Calculated properties

At the r2SCAN + spin-orbit coupling level, hole transport in YCuOS (space group P4/nmm, No. 129) shows a thermoelectric power at 900 K and a carrier density of 1e+18 cm⁻³ of 770 uV/K, a thermoelectric power at 900 K and a carrier density of 1e+19 cm⁻³ of 572 uV/K, a thermoelectric power at 900 K and a carrier density of 1e+20 cm⁻³ of 375 uV/K and a thermoelectric power at 900 K and a carrier density of 1e+21 cm⁻³ of 185 uV/K.
According to HSE06 + spin-orbit coupling, hole transport in CaGe(BO3)2 (space group R-3, No. 148) has a thermoelectric power at 900 K and a carrier density of 1e+18 cm⁻³ of 904 uV/K, a thermoelectric power at 900 K and a carrier density of 1e+19 cm⁻³ of 705 uV/K, a thermoelectric power at 900 K and a carrier density of 1e+20 cm⁻³ of 507 uV/K and a thermoelectric power at 900 K and a carrier density of 1e+21 cm⁻³ of 309 uV/K.
According to r2SCAN + spin-orbit coupling, n-type conduction in tetragonal barium dicarbide (space group I4/mmm, No. 139) has a thermoelectric power at 900 K and a carrier density of 1e+18 cm⁻³ of -626 uV/K, a thermoelectric power at 900 K and a carrier density of 1e+19 cm⁻³ of -429 uV/K, a thermoelectric power at 900 K and a carrier density of 1e+20 cm⁻³ of -236 uV/K and a thermoelectric power at 900 K and a carrier density of 1e+21 cm⁻³ of -82 uV/K.
At the r2SCAN + spin-orbit coupling level, holes in MgTi2O5 (space group Cmc21) shows a thermoelectric power at 900 K and a carrier density of 1e+18 cm⁻³ of 843 uV/K, a thermoelectric power at 900 K and a carrier density of 1e+19 cm⁻³ of 645 uV/K, a thermoelectric power at 900 K and a carrier density of 1e+20 cm⁻³ of 447 uV/K and a thermoelectric power at 900 K and a carrier density of 1e+21 cm⁻³ of 253 uV/K.
At the r2SCAN + spin-orbit coupling level, holes in Mg6SiO8 (space group Fm-3m) shows a thermoelectric power at 900 K and a carrier density of 1e+18 cm⁻³ of 891 uV/K, a thermoelectric power at 900 K and a carrier density of 1e+19 cm⁻³ of 692 uV/K, a thermoelectric power at 900 K and a carrier density of 1e+20 cm⁻³ of 494 uV/K and a thermoelectric power at 900 K and a carrier density of 1e+21 cm⁻³ of 295 uV/K.
According to r2SCAN + spin-orbit coupling, n-type conduction in ordered Hf0.5Zr0.5O2 (space group I41md, No. 109) has a thermoelectric power at 900 K and a carrier density of 1e+18 cm⁻³ of -832 uV/K, a thermoelectric power at 900 K and a carrier density of 1e+19 cm⁻³ of -634 uV/K, a thermoelectric power at 900 K and a carrier density of 1e+20 cm⁻³ of -436 uV/K and a thermoelectric power at 900 K and a carrier density of 1e+21 cm⁻³ of -240 uV/K.
According to HSE06 + spin-orbit coupling, holes in Cu3VTe3Se (space group R3m) has a thermoelectric power at 900 K and a carrier density of 1e+18 cm⁻³ of 532 uV/K, a thermoelectric power at 900 K and a carrier density of 1e+19 cm⁻³ of 373 uV/K, a thermoelectric power at 900 K and a carrier density of 1e+20 cm⁻³ of 204 uV/K and a thermoelectric power at 900 K and a carrier density of 1e+21 cm⁻³ of 102 uV/K.
At the r2SCAN + spin-orbit coupling level, hole transport in Sr2Pt3O8 (space group C2/m, No. 12) (remark: The undoped crystal's own electrons and holes change the coefficient by 10 μV/K or more up to 10¹⁸ per cm³ at 900 K, and the second set's often at heavier doping and lower temperature too. Those values hang on the gap, and on giving electrons and holes the same relaxation time. r2SCAN usually makes a gap too narrow. HSE06 gives these bands a gap of 2.90 eV) shows a thermoelectric power at 900 K and a carrier density of 1e+18 cm⁻³ of 749 uV/K, a thermoelectric power at 900 K and a carrier density of 1e+19 cm⁻³ of 577 uV/K, a thermoelectric power at 900 K and a carrier density of 1e+20 cm⁻³ of 379 uV/K and a thermoelectric power at 900 K and a carrier density of 1e+21 cm⁻³ of 180 uV/K.
At the HSE06 + spin-orbit coupling level, n-type conduction in sodium orthotitanate (Na4TiO4) (space group P-1, No. 2) shows a thermoelectric power at 900 K and a carrier density of 1e+18 cm⁻³ of -571 uV/K, a thermoelectric power at 900 K and a carrier density of 1e+19 cm⁻³ of -374 uV/K and a thermoelectric power at 900 K and a carrier density of 1e+20 cm⁻³ of -187 uV/K.
At the HSE06 + spin-orbit coupling level, n-type conduction in Heusler Ru2NbAl shows a thermoelectric power at 900 K and a carrier density of 1e+18 cm⁻³ of -18 uV/K, a thermoelectric power at 900 K and a carrier density of 1e+19 cm⁻³ of -80 uV/K and a thermoelectric power at 900 K and a carrier density of 1e+20 cm⁻³ of -158 uV/K.
At the r2SCAN + spin-orbit coupling level, electrons in Cd4Al6MoO16 (space group I-43m) shows a thermoelectric power at 900 K and a carrier density of 1e+18 cm⁻³ of -553 uV/K, a thermoelectric power at 900 K and a carrier density of 1e+19 cm⁻³ of -356 uV/K and a thermoelectric power at 900 K and a carrier density of 1e+20 cm⁻³ of -171 uV/K.
According to r2SCAN + spin-orbit coupling, n-type conduction in Ba2Ca2Sb2S (space group I4/mmm, No. 139) (remark: The undoped crystal's own electrons and holes change the coefficient by 10 μV/K or more up to 10¹⁸ per cm³ at 900 K, and the second set's often at heavier doping and lower temperature too. Those values hang on the gap, and on giving electrons and holes the same relaxation time. r2SCAN usually makes a gap too narrow. HSE06 gives these bands a gap of 0.88 eV) has a thermoelectric power at 900 K and a carrier density of 1e+18 cm⁻³ of -335 uV/K, a thermoelectric power at 900 K and a carrier density of 1e+19 cm⁻³ of -315 uV/K and a thermoelectric power at 900 K and a carrier density of 1e+20 cm⁻³ of -146 uV/K.
According to r2SCAN + spin-orbit coupling, n-type conduction in LaMoN3 (space group R3c, No. 161) (remark: The undoped crystal's own electrons and holes change the coefficient by 10 μV/K or more up to 10¹⁸ per cm³ at 900 K, and the second set's often at heavier doping and lower temperature too. Those values hang on the gap, and on giving electrons and holes the same relaxation time. r2SCAN usually makes a gap too narrow. HSE06 gives these bands a gap of 1.91 eV) has a thermoelectric power at 900 K and a carrier density of 1e+18 cm⁻³ of -769 uV/K, a thermoelectric power at 900 K and a carrier density of 1e+19 cm⁻³ of -591 uV/K, a thermoelectric power at 900 K and a carrier density of 1e+20 cm⁻³ of -394 uV/K and a thermoelectric power at 900 K and a carrier density of 1e+21 cm⁻³ of -205 uV/K.
According to r2SCAN + spin-orbit coupling, electrons in Be2SiO4 (space group R-3) has a thermoelectric power at 900 K and a carrier density of 1e+18 cm⁻³ of -551 uV/K, a thermoelectric power at 900 K and a carrier density of 1e+19 cm⁻³ of -354 uV/K and a thermoelectric power at 900 K and a carrier density of 1e+20 cm⁻³ of -169 uV/K.
At the r2SCAN + spin-orbit coupling level, electrons in MgScRhO4 (space group Imma) shows a thermoelectric power at 900 K and a carrier density of 1e+18 cm⁻³ of -692 uV/K, a thermoelectric power at 900 K and a carrier density of 1e+19 cm⁻³ of -496 uV/K, a thermoelectric power at 900 K and a carrier density of 1e+20 cm⁻³ of -309 uV/K and a thermoelectric power at 900 K and a carrier density of 1e+21 cm⁻³ of -153 uV/K.
According to HSE06 + spin-orbit coupling, hole transport in Hg2SnSe4 (space group I-4, No. 82) has a thermoelectric power at 900 K and a carrier density of 1e+18 cm⁻³ of 629 uV/K, a thermoelectric power at 900 K and a carrier density of 1e+19 cm⁻³ of 471 uV/K, a thermoelectric power at 900 K and a carrier density of 1e+20 cm⁻³ of 284 uV/K and a thermoelectric power at 900 K and a carrier density of 1e+21 cm⁻³ of 133 uV/K.